crystal	system	theory	remark	result
a-La$_{40}$O$_{60}$	native oxygen interstitial ($\mathrm{O_{i}}$), mean over sites, Fermi level at the valence band's top, against O2 molecules	r²SCAN	the same calculation in HSE06 failed its lab check; a learned potential made the glass	defect formation energy (q = +1) -0.48 eV; defect formation energy (q = 0) -0.25 eV; defect formation energy (q = -1) 0.78 eV; defect formation energy (q = -2) 1.22 eV
amorphous SiO2	Mg on Si's site, mean over sites, Fermi level at the valence band's top, against hcp Mg and Si	r²SCAN	the same calculation in HSE06 failed its lab check; a learned potential made the glass	defect formation energy (q = 0) 5.94 eV; defect formation energy (q = -1) 7.82 eV; defect formation energy (q = -2) 10.86 eV
amorphous MgAl2O4	Sb on Al's site, mean over sites, Fermi level at the valence band's top, against rhombohedral Sb and fcc Al	r²SCAN	the same calculation in HSE06 failed its lab check; a learned potential made the glass	defect formation energy (q = +2) 2.91 eV; defect formation energy (q = +1) 4.66 eV; defect formation energy (q = 0) 5.74 eV; defect formation energy (q = -1) 9.75 eV
a-Al$_{42.86}$O$_{42.86}$N$_{14.29}$	fluorine substitutional on oxygen ($\mathrm{F_{O}}$), mean over sites, Fermi level at the valence band's top, against F2 molecules and O2 molecules	HSE	this method failed its lab check in oxides; a learned potential made the glass	defect formation energy (q = +1) -2.19 eV; defect formation energy (q = 0) 2.14 eV
a-Hf$_{12.5}$Al$_{25}$O$_{62.5}$	interstitial nitrogen ($\mathrm{N_{i}}$), mean over sites, Fermi level at the valence band's top, against N2 molecules	r²SCAN	the same calculation in HSE06 failed its lab check; a learned potential made the glass	defect formation energy (q = +1) 2.70 eV; defect formation energy (q = 0) 3.74 eV; defect formation energy (q = -1) 5.32 eV; defect formation energy (q = -2) 7.87 eV; defect formation energy (q = -3) 9.96 eV
amorphous SnO2	interstitial Mg, mean over sites, Fermi level at the valence band's top, against hcp Mg	r²SCAN	the same calculation in HSE06 failed its lab check; a learned potential made the glass; only 3 of 6 sites gave a value	defect formation energy (q = 0) -3.23 eV
amorphous indium-gallium-zinc-oxygen (14.3 at.% In, 14.3 at.% Ga, 14.3 at.% Zn and 57.1 at.% O)	Ni incorporated on the Ga site, Δμ_Ni = 0 (fcc Ni), Δμ_Ga = 0 (α-Ga), EF − E_VBM = 0, site average	r²SCAN	the same calculation in HSE06 failed its lab check; a learned potential made the glass	defect formation energy (q = +1) 3.12 eV; defect formation energy (q = 0) 3.16 eV; defect formation energy (q = -1) 4.38 eV